First-principles data

* trigonal CaMg$_2$PAs in P3m1, no. 156: PET-OMAD-S+D3(BJ) (machine-learned potential) cell volume 105.1 Å³, number of atoms in the cell 5
* trigonal ZrTiNbN$_3$ in P3m1, no. 156: hybrid DFT (HSE06) cell volume (6 atoms) 63.31 Å³, volume per atom 10.55 Å³
* hexagonal-diamond Ge: DFT (r2SCAN) cell volume (4 atoms) 91.58 Å³
* half-Heusler NaZnSb in F-43m, no. 216: PET-OMat-S (machine-learned potential) cell volume (12 atoms) 289.7 Å³
* cubic ZrAs in P2$_1$3, no. 198: DFT (r2SCAN) cell volume 154.1 Å³, number of formula units Z 4
* tetragonal W$_3$CoNi$_4$ in P4/mmm, no. 123: DFT-PBEsol cell volume (Z = 1) 99.03 Å³
* monoclinic AlZr$_3$N$_5$ in P2$_1$/m, no. 11: DFT (r2SCAN) cell volume (Z = 2) 229.9 Å³, volume per atom 12.77 Å³
* monoclinic TaCo$_2$Te$_3$ in P2$_1$/m, no. 11: rev-vdW-DF2 cell volume (Z = 2) 268.0 Å³, volume per atom 22.34 Å³
* TlSnS3 in P-1: DFT (r2SCAN) cell volume 276.1 Å³, number of formula units Z 2
* tetragonal Cs$_5$AgO$_2$Te in P4/mmm, no. 123: r²SCAN+D4 cell volume (9 atoms) 349.3 Å³, volume per atom 38.81 Å³
* Ag4Al in Cmmm: r²SCAN+D4+SOC cell volume (10 atoms) 180.4 Å³
* tetragonal Ca$_2$VInAl$_2$S$_8$ in P-42m, no. 111: hybrid DFT (HSE06) cell volume 323.7 Å³, number of formula units Z 1, volume per atom 23.12 Å³
* rhombohedral Mg$_2$BVO$_6$ in R3, no. 146: PET-OMat-S (machine-learned potential) cell volume (hexagonal axes) 296.0 Å³, number of atoms in the cell 30
* YPtP in P-6m2: DFT (r2SCAN) cell volume 57.12 Å³, number of atoms in the cell 3, volume per atom 19.04 Å³
* orthorhombic MnFe$_3$ in Pmma, no. 51: MACE-MPA-0 (machine-learned potential) cell volume (8 atoms) 91.22 Å³
* AgBi3O6 in Cmc21: DFT (r2SCAN) cell volume 596.8 Å³, number of atoms in the cell 40
* monoclinic Cu$_3$MnO$_5$ in C2/m, no. 12: DFT (r2SCAN) cell volume (Z = 4) 371.9 Å³, volume per atom 10.33 Å³
* orthorhombic Cr$_2$OSeBr$_2$ in Pmm2, no. 25: rev-vdW-DF2 cell volume 123.6 Å³, number of formula units Z 1
* orthorhombic FeWCoNi in Cmme, no. 67: EAM (force field) (remark: doubtful: it relaxed to a cell whose proportions differ from the given one's by over 8%) cell volume (16 atoms) 201.3 Å³
* trigonal CoCuAl in P3m1, no. 156: SevenNet-0 (machine-learned potential) cell volume 36.98 Å³, number of formula units Z 1
* tetragonal Sr$_2$CoRu$_3$Si$_4$ in P-4m2, no. 115: DFT (r2SCAN) cell volume 178.8 Å³, number of atoms in the cell 10, volume per atom 17.88 Å³
* Li17Sr6Si7 in Fm-3m: DFT (r2SCAN) cell volume 2555 Å³, number of atoms in the cell 120
* triclinic In$_4$AlGaP$_2$Sb$_4$ in P1, no. 1: r²SCAN0+SOC cell volume 349.1 Å³, number of formula units Z 1
* orthorhombic Ho$_2$Mn$_5$C$_4$ in Fmmm, no. 69: DFT-PBE cell volume 489.7 Å³, number of formula units Z 4
* Y4O5 in C2: r²SCAN+rVV10 cell volume 1202 Å³, number of formula units Z 8
* orthorhombic SiGeO$_4$ in C222$_1$, no. 20: SevenNet-0 (machine-learned potential) cell volume 368.6 Å³, number of formula units Z 4, volume per atom 15.36 Å³
* cubic Zn$_3$SnO in Pm-3m, no. 221: DFT (r2SCAN) (remark: doubtful) cell volume 78.09 Å³, number of formula units Z 1
* Sc2SeS2 in Fddd: r²SCAN+rVV10 cell volume 1762 Å³, number of formula units Z 16
* SrCaNCl in R3m: PET-MAD-S 1.6 (machine-learned potential) cell volume (hexagonal axes, Z = 3) 252.7 Å³, volume per atom 21.06 Å³
* rhombohedral TaNbS$_4$ in R3m, no. 160: r²SCAN+rVV10 cell volume (hexagonal axes) 354.6 Å³, number of formula units Z 3, volume per atom 19.70 Å³
* cotunnite-type MgH$_2$: DFT (r2SCAN) cell volume (12 atoms) 96.90 Å³
* tetragonal InGa$_2$Al$_2$Sb$_5$ in I-4m2, no. 119: PET-OMAD-S (machine-learned potential) cell volume 598.7 Å³, number of formula units Z 2, volume per atom 29.94 Å³